r2SCAN+rVV10 gives BeZn3Se4 in P-43m a maximum acousto-optic figure of merit M_2 for longitudinal waves of 3.51 10⁻¹⁵ s³/kg, a largest Brillouin scattering figure of merit n⁷p²/ρv of 60.6 10⁻⁹ m² s/kg, a pressure dependence of the mean index of refraction d⟨n⟩/dP of -0.39 10⁻³ per GPa and a max. stress optical coefficient (SOC) of 18.2 per TPa.